DFT results

formula; symmetry; theory; result
CdZn₅SSe₅; Pm; MACE-MPA-0+D3(BJ) (machine-learned potential); unit cell volume (Z = 1) 277.7 Å³
D022 niobium trialuminide; -; HISS; "unit cell volume 124.8 Å³; number of atoms in the cell 8"
HfMn₂Hg₃; P4/mmm; DFT-HSE06; "unit-cell volume 118.4 Å³; number of formula units Z 1; volume per atom 19.73 Å³"
arsenopyrite-type RuAsS; -; DFT (LDA); volume of the conventional unit cell (Z = 4) 187.3 Å³
LiBiO₂; C2/c; PET-OMAD-S (machine-learned potential); "unit-cell volume 241.0 Å³; number of formula units Z 4; volume per atom 15.06 Å³"
ScInN2; P4/mmm; PET-MAD-S 1.6 (machine-learned potential); "conventional cell volume 47.93 Å³; number of formula units Z 1"
KLiI2; Cmcm; DFT-r2SCAN; "cell volume 604.8 Å³; number of formula units Z 4"
K₃V₃O₈; P-3m1; r2SCAN+U+rVV10; volume of the conventional unit cell (Z = 1) 199.4 Å³
Ba₂LaAuO₆; Fm-3m; PET-MAD-S 1.6+D3(BJ) (machine-learned potential); "cell volume V (Z = 4) 633.7 Å³; volume per atom 15.84 Å³"
Pb₂SnS₃; Immm; DFT-PBEsol; "volume of the conventional unit cell 299.8 Å³; number of formula units Z 2"
Hf₃Ti₄N₇; Immm; DFT-r2SCAN; cell volume V (28 atoms) 293.7 Å³
Mn2FeWO6; P1; r2SCAN+U; "conventional cell volume (Z = 1) 113.9 Å³; volume per atom 11.39 Å³"
In₅Al₂P₄As₃; R3m; DFT-r2SCAN; "unit cell volume (hexagonal axes) 1062 Å³; number of formula units Z 3; volume per atom 25.28 Å³"
Y2BiTe; R-3m; DFT-PBEsol; "unit-cell volume (hexagonal axes, Z = 3) 351.1 Å³; volume per atom 29.25 Å³"
lithium borocarbide; P6₃/mmc; DFT-HSE06; volume of the unit cell (6 atoms) 45.18 Å³
Sn2CoZnS4; P4/mmm; PET-OMat-S (machine-learned potential); unit cell volume (8 atoms) 197.1 Å³
IrPtCuAl6; P4mm; DFT-r2SCAN; "conventional cell volume 151.8 Å³; number of formula units Z 1"
GdPSe₂S₂; P-1; r2SCAN+rVV10; unit-cell volume (12 atoms) 300.0 Å³
GdTl9Te6; I4/m; PBE+U; cell volume V (32 atoms) 1102 Å³
Al5InAs6; Cm; DFT-PBEsol; "unit cell volume 568.8 Å³; number of formula units Z 2; volume per atom 23.70 Å³"
Sr₃GeN₃; R-3; DFT-PBEsol; "cell volume V (hexagonal axes) 783.6 Å³; number of formula units Z 6; volume per atom 18.66 Å³"
CrO₂Cl₂; P2₁; rev-vdW-DF2; conventional cell volume (10 atoms) 210.0 Å³
GaAlO₃; Pna2₁; DFT-HSE06; "cell volume V 384.0 Å³; number of formula units Z 8"
Ce₂SbS₅Br; P2₁/c; DFT-r2SCAN; volume of the conventional unit cell (36 atoms) 880.2 Å³